Calculated properties

r2SCAN gives Ir2PdSn4 (R-3m) a bare plasma frequency ωpl of 5.44 eV, a r.m.s. Fermi speed of 7.68 ×10⁵ m/s, a resistivity–mean free path product (ρλ) of 13.5 ×10⁻¹⁶ Ω m², a minimum plasma frequency of 3.05 eV, a maximum plasma energy ħω_p of 6.31 eV and a best-axis ρλ of 10.2 ×10⁻¹⁶ Ω m².
r2SCAN+rVV10 gives IrPtBi6 (C2/m) a density of states at the Fermi level with spin-orbit coupling of 0.58 per eV per atom.
r2SCAN+rVV10 predicts that NbS3-I (P-1) has a √⟨u²⟩ per Cartesian component for Nb at 0 K of 0.033 Å and a √⟨u²⟩ per Cartesian component for S at 0 K of 0.050 Å.
r2SCAN predicts that melilite-type Sr2ZnGe2OS6 has an electron polaron coupling constant α of 1.16, an electron polaron binding energy Ep of 42 meV, an electron effective mass including polaronic renormalisation of 0.37 mₑ, a hole Fröhlich parameter αh of 3.42 and a hole polaron stabilization energy of 127 meV.
r2SCAN gives MnPt4Cu3 (I4/mmm) an average QTAIM charge of Mn of 1.06 e, an average QTAIM charge of Pt of -0.54 e and an average QTAIM charge of Cu of 0.37 e.
r2SCAN+rVV10 predicts that La4SiBiTe2 (P2/m) has a Bi 6s-band center vs. EF (occupied states) of -10.73 eV, a bismuth 6p occupation number per atom of 3.6, a Bi 6p-band center vs. EF (occupied states) of -2.16 eV, a tellurium 5s occupation number per atom of 1.6, a Te 5s-band center vs. EF (occupied states) of -11.83 eV and a tellurium 5p occupation number per atom of 4.5.
r2SCAN+rVV10 gives C16H11ClOSe (P-1) a bulk/shear modulus ratio of 2.28, a longitudinal acoustic velocity of 3.31 km/s, a shear-wave speed cs of 1.74 km/s, an average acoustic velocity of 1.95 km/s, a Debye temperature TD of 263 K and a minimum lattice contribution to the thermal conductivity of 0.78 W/(m K).
r2SCAN gives BaCaAmSbO6 (C2/c) an energy above hull (E_hull) of 68 meV atom⁻¹, an E_coh of 5.29 eV atom⁻¹, a theoretical density of 7.15 g/cc and a ΔEf with SOC of -2.706 eV atom⁻¹.
r2SCAN+rVV10 with HSE06 band edges predicts that an As vacancy (V_As) in Ge2As2Se5 (P-3m1) (growth conditions most conducive to defect formation) (remark: By its imaginary polar vibration the perfect crystal would distort at 0 K, and these numbers are for the undistorted form; Its formation energy is below zero at every Fermi level, so either the crystal takes up this defect in bulk, or a competing phase that would limit it isn't listed) has a ΔHf (EF = E_VBM + Eg/2) of -1.60 eV.
r2SCAN gives UOS (P4/nmm) an interband ε2 at 3 eV of 5.5 and an interband ε2 at 5 eV of 4.5.
r2SCAN gives Sc4Ir3Pt (P4/mmm) a density of states at the Fermi level with spin-orbit coupling of 0.33 per eV per atom and a cohesive energy including spin-orbit coupling of 6.18 eV atom⁻¹.
r2SCAN gives Ca4Al2N (I41/amd) a modulus of elasticity in shear of 38.1 GPa, an E of 90.9 GPa, a transverse contraction ratio of 0.19, a theoretical density of 2.27 g/cc, a hydrostatic bulk modulus of 49.0 GPa and a universal anisotropy factor AU of 0.19.
r2SCAN+rVV10 gives C2H5N3NaO4PS (P-1) a bulk/shear modulus ratio of 2.91, a longitudinal acoustic velocity of 4.28 km/s, a shear-wave speed cs of 2.08 km/s, an average acoustic velocity of 2.33 km/s, a Debye temperature TD of 312 K and a minimum lattice contribution to the thermal conductivity of 0.94 W/(m K).
r2SCAN gives Zr3TaSi2 (Fmm2) a density of states at the Fermi energy of 0.41 per eV per atom.
r2SCAN gives Ca2NpF8 (I4/mmm) an electron density-of-states effective mass of 16 mₑ, an effective density of states at the conduction band edge at 300 K of 1.7e+21 cm^-3, an energy separation to the next conduction band of the same spin of 0.04 eV, an energy offset to the CBM of the other spin channel of 1.03 eV, a density of states effective mass of holes of 33 mₑ and a hole effective density of states (Nv) at 300 K of 4.7e+21 cm^-3.
r2SCAN gives CaAgScSe3 (P21/m) a low-frequency dielectric constant of 19.8.
rev-vdW-DF2 predicts that NaHSe (P4mm) has a theoretical density of 2.264 g/cc, a ⟨dNN⟩ of 1.988 Å, a cell parameter a of 4.213 Å, a cell parameter along the c axis of 4.255 Å and a d_min(Na–any atom) of 2.980 Å.
r2SCAN gives Cu6OF11 (P1) a calculated band gap Eg of 0.31 eV.
optPBE-vdW predicts that Y5Rh2O12 (C2/m) (at 16 GPa) has a N(E) within ~0.4 eV of EF of 0.405 states/eV per atom, a DOS spin polarization near EF of -26.08 % and a highest spin magnetic moment among all atomic sites of 0.730 Bohr magnetons.
r2SCAN+rVV10 gives SnPo (R3m) a main component Vzz of the EFG tensor at Po of -2.23 ×10²¹ V/m² and an EFG asymmetry parameter η at the Po site of 0.00.
r2SCAN+rVV10 predicts that Zn2GeAs2I2 (P-4m2) has a magnetization M of 0.00 μ_B/atom.
r2SCAN+U+rVV10 gives MnV5I12 (C2/m) a m(Mn) of 4.64 Bohr magnetons.
HSE06 predicts that a neutral Hg vacancy (site 1 of 3) in CdHg3ZnSe5 (Imm2) (30-atom cell, from the pure elements) (remark: doubtful: it includes the strain energy of another functional's geometry) has a formation energy of 3.09 eV.
r2SCAN predicts that RuIrZnGe (F-43m) has a PDOS(EF) of ruthenium 4d orbitals per eV per atom of Ru of 0.47, a PDOS(EF) of iridium 5d orbitals per eV per atom of Ir of 0.24, a PDOS(EF) of zinc 3d orbitals per eV per atom of Zn of 0.018, a PDOS(EF) of germanium 4s orbitals per eV per atom of Ge of 0.048 and a PDOS(EF) of germanium 4p orbitals per eV per atom of Ge of 0.11.
r2SCAN predicts that the (010) surface of Sr2FeO3 (Immm) (7.6 Å film) has a surface formation energy of 1.03 J/m^2.
r2SCAN predicts that NiIr3Ga3 (Cmmm) has a gallium 4p occupation number per atom of 2.2 and a Ga 4p-band center vs. EF (occupied states) of -4.63 eV.
SevenNet-l3i5 (machine-learned potential) gives wolframite-type NiWO4 (remark: not the ground state) a lowest optical-branch frequency at the BZ center (negative for an imaginary mode) of 94.47 cm^-1.
r2SCAN+rVV10 predicts that Ag2SiSe3 (Cc) has a V/N of 23.0 Å³ per atom.
r2SCAN predicts that Cs2HgBr (Cmcm) has a N(E) within ~0.4 eV of EF of 0.434 states/eV per atom.
r2SCAN gives Sc3CS2 (Immm) a modulus of elasticity in shear of 87.4 GPa, an E of 210 GPa, a transverse contraction ratio of 0.20, a theoretical density of 3.63 g/cc, a hydrostatic bulk modulus of 117 GPa and a universal anisotropy factor AU of 0.13.
r2SCAN+rVV10 predicts that BaLaCuSe2S (Cmcm) has a phonon free energy at 50 K of 23 meV atom⁻¹, a phonon free energy at 100 K of 18 meV atom⁻¹, a phonon free energy at 200 K of -7 meV atom⁻¹, a phonon free energy at 298 K of -43 meV atom⁻¹, a phonon free energy at 600 K of -197 meV atom⁻¹ and a phonon free energy at 1000 K of -461 meV atom⁻¹.
r2SCAN gives Ag5IO6 (R-3c) an electron effective mass of 0.53 mₑ.